Cr5Ga2C3 in R-3m / r2SCAN meta-GGA / unit cell volume (hexagonal axes): 314.8 Å³ / number of atoms in the cell: 30
La4SO3Te2 in C222 / DFT (PBEsol) / unit cell volume: 470.1 Å³ / number of formula units Z: 2
Y2ZrN3 in P-3m1 / r2SCAN meta-GGA / unit cell volume (6 atoms): 81.66 Å³
CrNbN2 in Pmm2 / PET-OMat-S (machine-learned potential) / unit cell volume (Z = 1): 38.49 Å³ / volume per atom: 9.622 Å³
Sn3CuBa in I4mm / r²SCAN+SOC / unit cell volume (Z = 2): 268.9 Å³
LiCuAl2Se4 in I-42m / r2SCAN meta-GGA / unit cell volume (Z = 2): 353.8 Å³
hafnium diselenide in P42/nmc / PET-OMAD-S (machine-learned potential) / unit cell volume (6 atoms): 138.6 Å³
titanium oxybromide in Pmmn / rev-vdW-DF2 / unit cell volume (6 atoms): 107.6 Å³ / volume per atom: 17.94 Å³
AlZrHf2 in P4/mmm / SCAN / unit cell volume: 80.00 Å³ / number of formula units Z: 1
TlLa2 in P63/mmc / DFT (PBEsol) / unit cell volume (Z = 2): 186.0 Å³ / volume per atom: 31.00 Å³
VMoS4 in Pmma / PBE+D3(BJ) / unit cell volume (Z = 2): 201.2 Å³
BaIn2Te2Se2 in C2 / HSE06 hybrid DFT / unit cell volume (Z = 2): 493.0 Å³
cubic Laves phase Pt2Ca / DFT (PBEsol) / unit cell volume: 438.8 Å³ / number of atoms in the cell: 24 / volume per atom: 18.28 Å³
LiHfRhSi in F-43m / DFT-LDA / unit cell volume (Z = 4): 222.2 Å³
ZnHg3Se2Te2 in Cm / MACE-MPA-0 (machine-learned potential) / unit cell volume: 512.7 Å³ / number of formula units Z: 2
Ag5Tl3Se4 in Pm / DFT (PBE) / unit cell volume (12 atoms): 309.1 Å³